Calculated properties

Calculations on CB electrons in K₂GeSe₃ [P1̄, #2] with r²SCAN + spin-orbit coupling yield a highest power factor over relaxation time (300 K) of 7.5 ×10¹⁰ W/(m K² s), a highest power factor over relaxation time (600 K) of 14 ×10¹⁰ W/(m K² s) and a highest power factor over relaxation time (900 K) of 16 ×10¹⁰ W/(m K² s).
With HSE06, we obtain for hole-type charge carriers in Rb₂LiDyBr₆ [Fm3̄m, #225] a highest power factor over relaxation time (300 K) of 27 ×10¹⁰ W/(m K² s), a highest power factor over relaxation time (600 K) of 51 ×10¹⁰ W/(m K² s) and a highest power factor over relaxation time (900 K) of 66 ×10¹⁰ W/(m K² s).
Calculations on hole-type charge carriers in half-Heusler TbNiSb with r²SCAN + spin-orbit coupling (remark: The undoped crystal's own electrons and holes change the coefficient by 10 μV/K or more up to 10¹⁹ per cm³ at 600 K and up to 10²⁰ at 900 K, and the second set's often at heavier doping and lower temperature too. Those values hang on the gap, and on giving electrons and holes the same relaxation time. In the DFT code and without spin-orbit coupling, HSE06 gives these bands a gap of 0.47 eV) yield a highest power factor over relaxation time (300 K) of 9.9 ×10¹⁰ W/(m K² s), a highest power factor over relaxation time (600 K) of 28 ×10¹⁰ W/(m K² s) and a highest power factor over relaxation time (900 K) of 49 ×10¹⁰ W/(m K² s).
Calculations on hole-type charge carriers in C₁₈H₁₅AgN₄O₄ [P1̄, #2] with HSE06 + spin-orbit coupling (remark: The holes are so heavy that they may hop rather than move in bands, which the calculation assumes) yield a highest power factor over relaxation time (300 K) of 5.2 ×10¹⁰ W/(m K² s), a highest power factor over relaxation time (600 K) of 3.8 ×10¹⁰ W/(m K² s) and a highest power factor over relaxation time (900 K) of 3.0 ×10¹⁰ W/(m K² s).
Calculations on hole-type charge carriers in NdCuW₂O₈ [P1̄, #2] with HSE06 yield a highest power factor over relaxation time (300 K) of 7.5 ×10¹⁰ W/(m K² s), a highest power factor over relaxation time (600 K) of 12 ×10¹⁰ W/(m K² s) and a highest power factor over relaxation time (900 K) of 12 ×10¹⁰ W/(m K² s).
Calculations on holes in rock-salt CaS [Fm-3m] with r²SCAN + spin-orbit coupling yield a highest power factor over relaxation time (300 K) of 9.3 ×10¹⁰ W/(m K² s), a highest power factor over relaxation time (600 K) of 29 ×10¹⁰ W/(m K² s) and a highest power factor over relaxation time (900 K) of 53 ×10¹⁰ W/(m K² s).
Calculations on CB electrons in calcium selenite [P2₁/c, #14] with r²SCAN + spin-orbit coupling yield a highest power factor over relaxation time (300 K) of 8.3 ×10¹⁰ W/(m K² s), a highest power factor over relaxation time (600 K) of 21 ×10¹⁰ W/(m K² s) and a highest power factor over relaxation time (900 K) of 28 ×10¹⁰ W/(m K² s).
Calculations on hole-type charge carriers in BaCu₂F₈ [C2, #5] with r²SCAN + spin-orbit coupling (remark: The undoped crystal's own electrons and holes change the coefficient by 10 μV/K or more up to 10¹⁹ per cm³ at 900 K, and the second set's often at heavier doping and lower temperature too. Those values hang on the gap, and on giving electrons and holes the same relaxation time. r2SCAN usually makes a gap too narrow. HSE06 gives these bands a gap of 3.42 eV; The holes are so heavy that they may hop rather than move in bands, which the calculation assumes) yield a highest power factor over relaxation time (300 K) of 13 ×10¹⁰ W/(m K² s), a highest power factor over relaxation time (600 K) of 16 ×10¹⁰ W/(m K² s) and a highest power factor over relaxation time (900 K) of 15 ×10¹⁰ W/(m K² s).